Task: estimate the rVV10 result for Br6Pb2Sr (space group R-3m).
Answer: volume of the unit cell (hexagonal axes) 963.4 Å³, number of formula units Z 3 and volume per atom 35.68 Å³

Task: estimate the r2SCAN result for Lu4O9Sr3 (space group R3).
Answer: volume of the unit cell (hexagonal axes) 735.3 Å³ and number of formula units Z 3

Task: estimate the PBEsol result for FeTi5 (space group C2/m).
Answer: volume of the unit cell 181.3 Å³ and number of atoms in the cell 12

Q: What does PET-OMAD-S+D3(BJ) (machine-learned potential) give for AlBNSb (space group P-6m2)?
A: The volume of the unit cell (4 atoms) is 60.32 Å³.

Task: estimate the r2SCAN result for Hf2Ru3Y (space group P-3m1).
Answer: volume of the unit cell 105.9 Å³ and number of formula units Z 1

Q: What does PBEsol give for ordered Sc0.75Ga0.25N (space group C2/m)?
A: The volume of the unit cell is 172.1 Å³ and the number of atoms in the cell is 16.

Q: What does HSE12 give for CaAu4P2 (space group R-3m)?
A: The volume of the unit cell (hexagonal axes, Z = 3) is 398.4 Å³.

Q: What does r2SCAN+SOC give for Sb2SnTi6 (space group P-62m)?
A: The volume of the unit cell (Z = 1) is 171.0 Å³.

Q: What does LDA give for hexagonal LaBr3 (space group P63/m)?
A: The volume of the unit cell is 232.4 Å³ and the number of formula units Z is 2.

Q: What does SevenNet-l3i5 (machine-learned potential) give for AcNaPb2S4 (space group I-4m2)?
A: The volume of the unit cell is 431.9 Å³, the number of atoms in the cell is 16 and the volume per atom is 27.00 Å³.

Task: estimate the LDA result for HfS2Se2Ta (space group P-3m1).
Answer: volume of the unit cell (Z = 1) 122.5 Å³

Q: What does r2SCAN+D3(BJ) give for SbSeBr (space group P3m1)?
A: The volume of the unit cell is 89.46 Å³, the number of atoms in the cell is 3 and the volume per atom is 29.82 Å³.

Q: What does optB86b-vdW give for CuSr (space group P63/mmc)?
A: The volume of the unit cell is 242.6 Å³ and the number of formula units Z is 4.

Task: estimate the r2SCAN+SOC result for AlCd4InPt2 (space group P-6m2).
Answer: volume of the unit cell 155.0 Å³ and number of formula units Z 1

Task: estimate the r2SCAN+rVV10 result for Br6Cd2Pb (space group R-3m).
Answer: volume of the unit cell (hexagonal axes) 825.4 Å³, number of formula units Z 3 and volume per atom 30.57 Å³

Task: estimate the PBE result for GeIr6Pb (space group P-6m2) (remark: doubtful).
Answer: volume of the unit cell (8 atoms) 125.1 Å³

Q: What does BEEF-vdW give for Ru5Ti (space group Cmmm)?
A: The volume of the unit cell is 172.2 Å³ and the number of atoms in the cell is 12.

Q: What does rev-vdW-DF2 give for S2Sb2Te (space group R-3m)?
A: The volume of the unit cell (hexagonal axes) is 403.1 Å³ and the number of formula units Z is 3.

Task: estimate the PBE+D3(BJ) result for 2H-WSe2 (space group P63/mmc).
Answer: volume of the unit cell (Z = 2) 119.2 Å³ and volume per atom 19.87 Å³

Task: estimate the MACE-MPA-0 (machine-learned potential) result for AuLiSb (space group P4/nmm).
Answer: volume of the unit cell (6 atoms) 138.5 Å³

Q: What does rev-vdW-DF2 give for Br6PtSn (space group P1)?
A: The volume of the unit cell is 248.6 Å³, the number of formula units Z is 1 and the volume per atom is 31.07 Å³.

Q: What does PET-OMAD-S (machine-learned potential) give for RuSn (space group Pm-3m)?
A: The volume of the unit cell is 32.54 Å³, the number of atoms in the cell is 2 and the volume per atom is 16.27 Å³.

Task: estimate the PBEsol result for GaH4Rb (space group I-4m2).
Answer: volume of the unit cell (Z = 2) 193.2 Å³ and volume per atom 16.10 Å³

Task: estimate the AM05 result for CuHfPtSi2 (space group I-4m2).
Answer: volume of the unit cell (10 atoms) 146.8 Å³

Task: estimate the N12 result for CaFO (space group C2/m).
Answer: volume of the unit cell 153.7 Å³ and number of atoms in the cell 12

Q: What does rev-vdW-DF2 give for IrSr2Zn (space group R3m)?
A: The volume of the unit cell (hexagonal axes) is 381.2 Å³ and the number of formula units Z is 3.

Q: What does MACE-MPA-0 (machine-learned potential) give for Mo2CrN3 (space group R-3c)?
A: The volume of the unit cell (hexagonal axes) is 339.8 Å³, the number of formula units Z is 6 and the volume per atom is 9.438 Å³.

Q: What does r2SCAN give for HgSSi (space group Pmn21)?
A: The volume of the unit cell (6 atoms) is 141.1 Å³.

Q: What does r2SCAN give for Zr2Ti5NbCo2 (space group P4/mbm)?
A: The volume of the unit cell (20 atoms) is 340.4 Å³ and the volume per atom is 17.02 Å³.

Task: estimate the MACE-MPA-0 (machine-learned potential) result for Fe3Ir8 (space group C2/m).
Answer: volume of the unit cell (Z = 2) 305.3 Å³

Task: estimate the PBEsol result for LuTaO4 (lutetium orthotantalate) (space group P-4m2).
Answer: volume of the unit cell 66.26 Å³, number of formula units Z 1 and volume per atom 11.04 Å³

Q: What does LDA give for AlNbO4 (aluminium niobate) (space group Cmmm)?
A: The volume of the unit cell (12 atoms) is 121.1 Å³ and the volume per atom is 10.09 Å³.